Calculated properties

Compound & Symmetry & Theory & Result \\
\hline
hexagonal close-packed lithium metal & - & MACE-MPA-0 (machine-learned potential) & conventional cell volume 39.93 Å³; number of atoms in the cell 2 \\
CsBi & No. 152 & PBE & conventional cell volume 336.8 Å³; number of atoms in the cell 6 \\
Ti2ZrS3Se3 & R3 & r2SCAN+D3(BJ) & conventional cell volume (hexagonal axes, Z = 3) 585.1 Å³ \\
CuAu2Zn & No. 123 & AM05 & conventional cell volume 58.85 Å³; number of formula units Z 1 \\
Cu2ZnSiTe2Se2 & C2 & r²SCAN & conventional cell volume 380.0 Å³; number of atoms in the cell 16 \\
calcium niobium oxynitride (CaNbO2N) & No. 26 & r²SCAN & conventional cell volume 248.6 Å³; number of formula units Z 4; volume per atom 12.43 Å³ \\
LaYO3 & P3m1 & LDA & conventional cell volume (5 atoms) 71.75 Å³; volume per atom 14.35 Å³ \\
SnGeSi2O8 & Immm & PBE & conventional cell volume 231.1 Å³; number of formula units Z 2; volume per atom 9.627 Å³ \\
Ni2TaAl & No. 225 & r2SCAN+D4 & conventional cell volume 207.7 Å³; number of atoms in the cell 16 \\
Cd2Hg2SSeTe2 & No. 25 & PBE & conventional cell volume 259.3 Å³; number of formula units Z 1 \\
Ti8Pt5Be11 & No. 25 & r²SCAN & conventional cell volume (Z = 1) 300.7 Å³ \\
silver tetrachloroaluminate (AgAlCl4) & No. 12 & PBE+D3(BJ) & conventional cell volume 270.6 Å³; number of formula units Z 2 \\
CoAu4Mg3 & No. 139 & PBEsol & conventional cell volume (Z = 2) 259.8 Å³; volume per atom 16.24 Å³ \\
ordered Ge0.5Si0.5ZrO4 & No. 44 & MACE-MPA-0 (machine-learned potential) & conventional cell volume 528.6 Å³; number of atoms in the cell 48 \\
ordered Ta1.5Nb0.5W3Co & No. 71 & PET-OMat-S (machine-learned potential) & conventional cell volume 383.9 Å³; number of atoms in the cell 24 \\
TaWAl2 & No. 6 & OFR2 & conventional cell volume 62.74 Å³; number of formula units Z 1 \\
krypton (Kr) & No. 194 & SevenNet-l3i5+D3(BJ) (machine-learned potential) & conventional cell volume 102.0 Å³; number of atoms in the cell 2 \\
Pb3ZrTi2O9 & No. 164 & MACE-MPA-0 (machine-learned potential) & conventional cell volume 202.3 Å³; number of atoms in the cell 15 \\
Cu4CdZnGe2S8 & No. 111 & r²SCAN & conventional cell volume 306.6 Å³; number of formula units Z 1; volume per atom 19.16 Å³ \\
Ga2NAs & No. 115 & PET-OMat-S (machine-learned potential) & conventional cell volume (4 atoms) 68.52 Å³ \\
MgPbCdSnTe4 & P2/m & r²SCAN & conventional cell volume (Z = 1) 244.4 Å³; volume per atom 30.56 Å³ \\
bcc iron & - & LDA & conventional cell volume (2 atoms) 20.87 Å³ \\
RuCrCoSi & No. 216 & MACE-MPA-0 (machine-learned potential) & conventional cell volume 195.0 Å³; number of atoms in the cell 16 \\
Mg3Se2S & No. 36 & r²SCAN & conventional cell volume 598.0 Å³; number of formula units Z 4 \\